Calculations on CaGeRh (No. 14) with DFT (r2SCAN) yield a plasma energy ħω_p of 2.48 eV, a vF,rms of 3.83 ×10⁵ m/s, a resistivity–mean free path product (ρλ) of 32.6 ×10⁻¹⁶ Ω m², a minimum plasma frequency of 1.80 eV, an ωp,max of 2.82 eV and a product of resistivity and electron mean free path along the most favourable axis of 26.1 ×10⁻¹⁶ Ω m².